{"compound": "Al2O3", "space_group": "R-3c", "system": "P migration by the interstitial mechanism, corundum, charge -1", "method": "DFT (r2SCAN)", "three-dimensional migration energy [eV]": 1.26}
{"compound": "calcite-type CrBO3", "system": "chromium vacancy (V_Cr) diffusion, ion charge: 3, path: the easiest", "method": "r2SCAN+U on a learned potential's paths", "diffusion energy barrier [eV]": 3.67}
{"compound": "GaAs", "space_group": "F-43m", "system": "Hf migration by the interstitial mechanism, zinc-blende, charge +1, unpaired electrons: 3", "method": "hybrid DFT (HSE06)", "remark": "The search reached its limit of time before it had tried every likely hop, so a lower path is likelier than usual; If the spin changes on the way, to 1 unpaired electrons, the barrier in r2SCAN could be as low as 0.88 eV", "three-dimensional migration energy [eV]": 1.88}
{"compound": "SiGe", "system": "Li migration by the interstitial mechanism, ordered zinc-blende, charge +1", "method": "RPA+ on HSE06's orbitals", "three-dimensional diffusion barrier [eV]": 0.57}